| formula | space group | system | method | remark | result |
|---|---|---|---|---|---|
| ordered LaRuSi₀.₇₅Ge₀.₂₅ | I4mm | at 0.5 gigapascals | rev-vdW-DF2 | - | near-Fermi-level density of states (DOS, window half-width ≈ 0.4 eV) 0.682 states/eV per atom |
| W₂N₃ | - | carbon at the nitrogen position (C_N) (3-fold site) in a sheet, 1 in every 21 substituted | DFT-r2SCAN | - | near-Fermi-level density of states (DOS, window half-width ≈ 0.4 eV) 0.354 states/eV per atom |
| ordered VWS₃.₅Te₀.₅ | P3m1 | lattice parameters set to Nb₂W₂S₇Te values | OFR2 | - | near-Fermi-level density of states (DOS, window half-width ≈ 0.4 eV) 0.225 states/eV per atom; spin polarization near the Fermi level -35.32 %; largest local spin magnetic moment μ_spin 0.933 Bohr magnetons |
| Sn6GaBi | P4/mmm | - | DFT-PBEsol | - | near-Fermi-level density of states (DOS, window half-width ≈ 0.4 eV) 0.561 states/eV per atom |
| CaY₂Cu₆ | P6/mmm | neutral yttrium vacancy (V_Y), 27-site supercell | DFT (LDA) | - | near-Fermi-level density of states (DOS, window half-width ≈ 0.4 eV) 0.543 states/eV per atom |
| YZr₃N₄ | Cmmm | neutral zirconium vacancy (V_Zr) (site 1 of 2), 32-site supercell | HISS | - | near-Fermi-level density of states (DOS, window half-width ≈ 0.4 eV) 0.187 states/eV per atom |
| Ca₂PdZn₇ | P4̄m2 | neutral interstitial boron atom (Bᵢ), 30-site supercell | mBEEF | - | near-Fermi-level density of states (DOS, window half-width ≈ 0.4 eV) 0.398 states/eV per atom |
| Ca₅Si₂Bi | Fmmm | neutral silicon vacancy (V_Si), 32-site supercell | DFT (LDA) | - | near-Fermi-level density of states (DOS, window half-width ≈ 0.4 eV) 0.461 states/eV per atom |
| ordered Sc₂Sn₀.₅Ge₀.₅S | P2/m | (1+1) SL | DFT-r2SCAN | - | near-Fermi-level density of states (DOS, window half-width ≈ 0.4 eV) 0.577 states/eV per atom |
| TaTcIrAl | P4̄3m | - | DFT-HSE06 | - | near-Fermi-level density of states (DOS, window half-width ≈ 0.4 eV) 0.120 states/eV per atom |
| InBP2 | P3m1 | Ga substituting for In (site 1 of 2), 1 in 8 | DFT-r2SCAN | - | near-Fermi-level density of states (DOS, window half-width ≈ 0.4 eV) 0.094 states/eV per atom |
| Ti3V3Pt2 | R32 | - | vdW-DF-cx | - | near-Fermi-level density of states (DOS, window half-width ≈ 0.4 eV) 0.879 states/eV per atom; alloy formation enthalpy from the Pm3̄n parent compounds Ti₃Pt and V₃Pt -23.93 meV per atom |
| Ni3Nb2S8 | P-3m1 | - | rVV10 | not the ground state | near-Fermi-level density of states (DOS, window half-width ≈ 0.4 eV) 0.621 states/eV per atom; spin polarization near the Fermi level 10.35 %; largest local spin magnetic moment μ_spin 0.758 Bohr magnetons |
| ordered In₀.₅Al₀.₅P₀.₅Sb₀.₅ | P3m1 | neutral phosphorus antisite on the antimony site (P_Sb), 36-site supercell | DFT-r2SCAN | - | near-Fermi-level density of states (DOS, window half-width ≈ 0.4 eV) 0.045 states/eV per atom |
| TiVO₄ | Pnc2 | - | DFT-PBEsol | - | near-Fermi-level density of states (DOS, window half-width ≈ 0.4 eV) 0.419 states/eV per atom; spin polarization near the Fermi level 91.12 %; largest local spin magnetic moment μ_spin 0.785 Bohr magnetons |
| Hf2TiZr6Ag3 | Cmmm | +3% biaxial strain in the (001) plane | DFT-PBEsol | - | near-Fermi-level density of states (DOS, window half-width ≈ 0.4 eV) 0.884 states/eV per atom; strain energy 10.58 meV per atom; average in-plane normal stress (+ tensile, − compressive) 2.497 GPa |